Computed values

monoclinic ScGeO2(BO3) [No. 14] / r2SCAN / cell volume V (Z = 8): 619.5 Å³ / volume per atom: 9.680 Å³
Mg2HgZn2Se5 [R3m] / LDA / unit cell volume (hexagonal axes): 731.7 Å³ / number of formula units Z: 3
tetragonal GdPt4Cd2 [No. 139] / r2SCAN / cell volume V (14 atoms): 259.1 Å³
half-Heusler ScNiBi [No. 216] / MACE-MPA-0 (machine-learned potential) / conventional cell volume (Z = 4): 245.6 Å³
monoclinic CdZn2SSe2 [No. 8] / Stillinger-Weber (force field) / cell volume: 281.7 Å³ / number of atoms in the cell: 12 / volume per atom: 23.48 Å³
AuCuSn8 [C222] / PBEsol / unit cell volume (20 atoms): 480.0 Å³
rhombohedral Mn3TeO6 [No. 148] / PET-OMat-S (machine-learned potential) (remark: not the ground state) / unit cell volume (hexagonal axes): 760.8 Å³ / number of atoms in the cell: 60 / volume per atom: 12.68 Å³
chalcopyrite CuGaSe2 [No. 122] / PET-OMAD-S (machine-learned potential) / cell volume: 343.7 Å³ / number of atoms in the cell: 16 / volume per atom: 21.48 Å³
triclinic Ag2AlGaSTe3 [No. 1] / PBEsol / volume of the conventional unit cell: 218.5 Å³ / number of formula units Z: 1 / volume per atom: 27.31 Å³
tetragonal La4YMg5 [No. 123] / r2SCAN / volume of the unit cell (10 atoms): 307.1 Å³
orthorhombic Si3C2Ge [No. 21] / r2SCAN / unit cell volume: 320.0 Å³ / number of formula units Z: 4
monoclinic InGaAl2P4 [No. 6] / PET-MAD-S 1.6 (machine-learned potential) / cell volume: 346.7 Å³ / number of formula units Z: 2
PbCaTi2O6 [I-42m] / SevenNet-l3i5+D3(BJ) (machine-learned potential) / cell volume: 234.8 Å³ / number of formula units Z: 2
orthorhombic NiPdSe2 [No. 58] / PBEsol / unit cell volume: 132.0 Å³ / number of formula units Z: 2
Ba2FeOsO6 [P-3m1] / r2SCAN / cell volume V: 402.9 Å³ / number of atoms in the cell: 30
monoclinic CaMnZnP2 [No. 11] / r2SCAN / unit cell volume: 192.5 Å³ / number of formula units Z: 2